compound, space group, theory, remark, result
Ca2Au6In, Fm-3m, r2SCAN, -, volume of the unit cell 816.6 Å³; number of formula units Z 4; volume per atom 22.68 Å³
Ta5Zn, "P4/mmm, #123", r2SCAN, -, unit-cell volume 103.7 Å³; number of formula units Z 1
Mg6Hf2ZrIn3, "C2/m, #12", MACE-MPA-0 (machine-learned potential), -, unit-cell volume (Z = 2) 516.6 Å³
Au2Ag, Cmcm, r2SCAN+D3(BJ), -, unit cell volume (Z = 4) 205.1 Å³
TaMoPtNi, "Pmmm, #47", LDA, -, cell volume V (Z = 1) 56.59 Å³
IrRhAl2, "P4/mmm, #123", PET-MAD-S 1.6 (machine-learned potential), -, conventional cell volume 53.44 Å³; number of formula units Z 1; volume per atom 13.36 Å³
IrZnIn2, "P6_3/mmc, #194", r2SCAN, -, cell volume V 147.0 Å³; number of atoms in the cell 8
N2H9InP2O8, "Fdd2, #43", r2SCAN, -, cell volume (176 atoms) 1573 Å³; volume per atom 8.940 Å³
Ca2La2Ag2SeS5, Cm, SevenNet-0 (machine-learned potential), -, unit cell volume 591.0 Å³; number of atoms in the cell 24; volume per atom 24.62 Å³
LiNbO3-type manganese metastannate, -, PBE, not the ground state, "unit cell volume (hexagonal axes, 30 atoms) 366.8 Å³"
TaSbO4, "C2/c, #15", r2SCAN+rVV10, -, unit cell volume 320.4 Å³; number of formula units Z 4
antimony thiophosphate, "I4_1, #80", PBE, -, volume of the unit cell 774.2 Å³; number of atoms in the cell 24
Cu2CdZnO4, "I-42m, #121", HSE06, -, conventional cell volume 177.8 Å³; number of formula units Z 2
BaRhSb, "P2_13, #198", r2SCAN, -, unit cell volume 350.2 Å³; number of atoms in the cell 12
AgAlSnTe4, "I-4, #82", r2SCAN+rVV10, -, unit-cell volume 461.7 Å³; number of atoms in the cell 14; volume per atom 32.98 Å³
LiZnTa4O12, "Cmmm, #65", r2SCAN, -, cell volume V (Z = 2) 414.4 Å³
HfWZr2C4, "Pmmm, #47", HSE06, -, volume of the conventional unit cell 95.52 Å³; number of formula units Z 1
strontium hexafluorozirconate, "R-3, #148", r2SCAN, -, "unit cell volume (hexagonal axes, Z = 3) 520.1 Å³"
ScInN2, "R-3m, #166", PBEsol, -, unit cell volume (hexagonal axes) 141.7 Å³; number of atoms in the cell 12
spinel zinc thiochromite, "Fd-3m, #227", SCAN, -, volume of the conventional unit cell 994.0 Å³; number of formula units Z 8; volume per atom 17.75 Å³
CsMgVO4, "F-43m, #216", r2SCAN, -, unit cell volume 583.0 Å³; number of formula units Z 4
W2CrS6O3, "Cmmm, #65", PET-OMat-S (machine-learned potential), doubtful: it relaxed to a cell whose proportions differ from the given one's by over 8%, cell volume (Z = 2) 602.7 Å³
SnSbSe3, "R-3, #148", PBEsol+D3(BJ), -, cell volume (hexagonal axes) 771.6 Å³; number of formula units Z 6; volume per atom 25.72 Å³
Sc3Ru4In, "C2/m, #12", PET-OMat-S (machine-learned potential), -, unit cell volume (16 atoms) 266.0 Å³; volume per atom 16.62 Å³
ZrTa4C5, "R-3m, #166", PBE, -, conventional cell volume (hexagonal axes) 346.4 Å³; number of atoms in the cell 30
Fe3CoPt2Ni6, "Pm, #6", r2SCAN, -, unit cell volume (12 atoms) 141.7 Å³
Ti2RuOs, "Fm-3m, #225", r2SCAN, -, cell volume V 232.3 Å³; number of formula units Z 4
KAl2Ga, "F-43m, #216", PET-MAD-S 1.6 (machine-learned potential), -, conventional cell volume 348.8 Å³; number of atoms in the cell 16
Cs2OsI2Cl4, "I4/mmm, #139", r2SCAN+rVV10, -, cell volume V 590.2 Å³; number of atoms in the cell 18
ZnGeO2, "P4/nmm, #129", rVV10, -, cell volume 123.2 Å³; number of formula units Z 2
CdCu, "P4mm, #99", PBE+D3, -, conventional cell volume 94.76 Å³; number of atoms in the cell 6; volume per atom 15.79 Å³
UCo2Ni2In, "P-4m2, #115", SevenNet-0 (machine-learned potential), -, unit cell volume (12 atoms) 169.3 Å³